formula	symmetry	method	result
Ga$_8$In$_2$Cu	P4/mmm	r²SCAN	mean Bader charge (Cu) -0.43 e; mean Bader charge (In) 0.25 e; mean Bader charge (Ga) -0.01 e
Pd$_2$La$_4$N	C2/m	r²SCAN	mean Bader charge (La) 1.22 e; mean Bader charge (Pd) -1.54 e; mean Bader charge (N) -1.80 e
chromium diselenide	R3m	r²SCAN+rVV10	mean Bader charge (Cr) 1.13 e; mean Bader charge (Se) -0.57 e
MoWV	I4mm	r²SCAN	mean Bader charge (V) 0.74 e; mean Bader charge (W) -0.47 e; mean Bader charge (Mo) -0.27 e
Ni3Zn2Ga	P-3m1	r²SCAN	mean Bader charge (Ni) -0.27 e; mean Bader charge (Zn) 0.26 e; mean Bader charge (Ga) 0.30 e
InNiGd	P$\bar{6}$2m	r²SCAN	mean Bader charge (Gd) 1.41 e; mean Bader charge (Ni) -1.05 e; mean Bader charge (In) -0.36 e
MnLaF$_5$	C2/c	r²SCAN+U	mean Bader charge (La) 2.38 e; mean Bader charge (Mn) 1.67 e; mean Bader charge (F) -0.81 e
RuSc$_2$Y	Cmcm	r²SCAN	mean Bader charge (Y) 1.18 e; mean Bader charge (Sc) 0.96 e; mean Bader charge (Ru) -3.11 e
V3Mo2Cr	Cmmm	r²SCAN	mean Bader charge (V) 0.45 e; mean Bader charge (Mo) -0.57 e; mean Bader charge (Cr) -0.22 e
LaIn2GaBr6	R3	r²SCAN+rVV10	mean Bader charge (La) 1.99 e; mean Bader charge (In) 0.75 e; mean Bader charge (Ga) 0.70 e; mean Bader charge (Br) -0.70 e
La$_4$SrP$_5$	Immm	r²SCAN+rVV10	mean Bader charge (Sr) 1.43 e; mean Bader charge (La) 1.71 e; mean Bader charge (P) -1.65 e
Al$_3$AuNi$_2$	P4/mmm	r²SCAN	mean Bader charge (Ni) -1.94 e; mean Bader charge (Au) -1.49 e; mean Bader charge (Al) 1.79 e